First-principles data

## Cu2La3Si4Zn2 (space group No. 71)
r2SCAN meta-GGA results
formation energy: -0.65 eV per atom

## kesterite BeCu2Se4Sn, conduction-band electrons
HSE06 + SOC results
S at carrier concentration 1e+18 cm⁻³ and T = 900 K: -529 μV K⁻¹
S at carrier concentration 1e+19 cm⁻³ and T = 900 K: -340 μV K⁻¹
S at carrier concentration 1e+20 cm⁻³ and T = 900 K: -180 μV K⁻¹
S at carrier concentration 1e+21 cm⁻³ and T = 900 K: -70 μV K⁻¹

## As4Hf2Ni4Ti (space group No. 6)
r2SCAN meta-GGA results
electric field gradient Vzz at Ti: -3.44 ×10²¹ V/m²
titanium electric field gradient (EFG) asymmetry parameter: 0.93
absolute value of the nuclear quadrupole coupling constant of titanium: 20.6 MHz
maximum titanium nuclear quadrupole resonance (NQR) frequency: 3.99 MHz

## Fm-3m Co2MnGe(110) on Pm-3m CsPbBr3(110)
r2SCAN+rVV10 results
remark: this method failed a lab check: work of separation
interface separation energy: 0.795 J m-2

## I4O3Pr4 (space group No. 25)
r2SCAN+rVV10 results
me*: 0.94 m_0

## C16H11AgF2N3O2P (space group P-1)
r2SCAN+rVV10 shifted to the HSE06 gap results
principal refractive index at 589 nm (21° from a): 1.57
n(589 nm, E nearly ⊥ ac): 1.74
n(589 nm) at 22° from c: 2.62

## BaSnTe2 (space group No. 14)
r2SCAN+rVV10 results
shear elastic modulus: 10.8 GPa
elastic modulus (E): 27.2 GPa
Poisson ratio: 0.26
density: 5.69 g/cm3
bulk modulus: 15.8 GPa
A^U: 4.4

## BaInSb (space group No. 62), substitutional germanium impurity at the antimony site (Ge(Sb)), sublattice concentration 1/8
AM05 results
remark: doubtful: it includes the strain energy of another functional's geometry
energy of substitution: 0.78 eV

## D019 MoCo3 (space group P63/mmc), (10-11) surface, ending in MoCo over 2 Co
r2SCAN meta-GGA results
outward relaxation of surface Mo atoms relative to the slab center: -0.25 Å
outward relaxation of surface Co atoms relative to the slab center: -0.11 Å

## HfMg6S8 (space group No. 225), (100) face, top layer Mg2HfS4, then Mg4S4, from the bulk band edges
r2SCAN meta-GGA results
surface electron affinity (EA): 3.06 eV

## BaFTe (space group No. 12)
r2SCAN+rVV10 results
C44: 24.9 GPa
C55: 26.1 GPa
C66: 20.6 GPa
C15: 5.2 GPa
C25: -1.3 GPa
C35: 4.7 GPa

## Co2HfZr2 (space group No. 127)
r2SCAN meta-GGA results
calculated energy gap including spin-orbit interaction: 0.00 eV